crystal, symmetry, method, "cell volume (hexagonal axes, Z = 6) [Å³]"
ZnIn2S4, R3m, r²SCAN+rVV10, 953.4